MoCoP (space group P2_1/m, #11) was studied in r²SCAN, where its product of resistivity and electron mean free path along the least favourable axis equals 74.9 ×10⁻¹⁶ Ω m² and its degree of spin polarization of the current equals 30 %.
Within r²SCAN+rVV10, Ca6AuSb2 (space group P-62m) is found to have a product of resistivity and electron mean free path along the least favourable axis of 621 ×10⁻¹⁶ Ω m².
Within r²SCAN+rVV10, BiIn2SnTe4 (space group P2/m, #10) is found to have a product of resistivity and electron mean free path along the least favourable axis of 25.5 ×10⁻¹⁶ Ω m².
Within r²SCAN, NiRhSi (space group Pnma, #62) is found to have a product of resistivity and electron mean free path along the least favourable axis of 22.0 ×10⁻¹⁶ Ω m².
IrPd3Sn4 (space group Pm, #6) was studied in r²SCAN, where its product of resistivity and electron mean free path along the least favourable axis equals 36.5 ×10⁻¹⁶ Ω m².
Zr4AlSnC2 (space group P-6m2, #187) was studied in r²SCAN, where its product of resistivity and electron mean free path along the least favourable axis equals 30.9 ×10⁻¹⁶ Ω m².
Sr2MgCuZn2 (space group Ibam, #72) was studied in r²SCAN, where its product of resistivity and electron mean free path along the least favourable axis equals 41.9 ×10⁻¹⁶ Ω m².
La3As2O (space group Pnma, #62) was studied in r²SCAN+rVV10, where its product of resistivity and electron mean free path along the least favourable axis equals 93.3 ×10⁻¹⁶ Ω m².